First-principles data

orthorhombic AsF₃ (Pna2₁) by r²SCAN+rVV10 -> V/N 15.0 Å^3/atom
orthorhombic Mg₂GaSn₂ (Cmc2₁) by r2SCAN meta-GGA -> reflectance at 450 nm 80 %, reflectance at 550 nm 80 %, reflectance at 633 nm 80 %, reflectance at 650 nm 80 %
monoclinic Sm₃Co₂Ge₄ (C2/m), (20-3) surface by r2SCAN meta-GGA -> surface energy γ 1.10 J/m²
tetragonal Cu₂CrS₄ (I-42m), two-dimensional crystal, 3 layers by r²SCAN+rVV10 -> surface EA 5.19 eV
zinc-blende BePo by r²SCAN+rVV10 -> theoretical density 7.22 g/cm^3, E_hull (compound itself excluded from the hull) -111 meV per atom, cohesion energy 3.28 eV/atom; vs observed: density = 7.3 g/cm³ (sphalerite)
NaSrRhH6 (F-43m) by HSE06 hybrid DFT -> calculated E_g^dir 4.67 eV, calculated band-gap energy (incl. SOC) 4.30 eV, calculated smallest direct gap including spin–orbit coupling (SOC) 4.59 eV
tetragonal GeSiS₄ (I-4) by r²SCAN+rVV10 -> shear elastic modulus 20 GPa, Young modulus 49 GPa
monoclinic Fr₃BiF₇ (Cm) by r²SCAN shifted to the HSE06 gap -> n_∞ 1.59, electronic contribution to the dielectric constant 2.54, real refractive index (589 nm) 1.62, Δn(λ → ∞) 0.017